Ta3NiB3 [Cmcm] by r²SCAN → bulk modulus B_0 293 GPa